DFT results

With DFT-r2SCAN, we obtain for the Ir-Pd-Pt compound IrPdPt (P3m1) a mean interband ε2 from 800 to 2500 nm of 87.